First-principles data

Crystal	Symmetry	Case	Theory	Remark	Result
Sc₅S₇	C2/m, monoclinic	-	r2SCAN	-	enthalpy of formation -2.16 eV per atom
AgPt₂Ca₂	Immm, orthorhombic	-	r2SCAN	-	bulk modulus K 86 GPa
ThCu₂Ba₂S₅	C2/m, monoclinic	neutral sulfur monovacancy, S-rich	r2SCAN	-	energy of formation 3.79 eV
Ge₅₀Sb₁₀Sn₁₀Te₃₀ glass	-	-	r²SCAN+rVV10	a learned potential made the glass	vibrational specific heat (harmonic, T = 500 K) 0.249 J/(g K); vibrational specific heat (harmonic, T = 600 K) 0.250 J/(g K)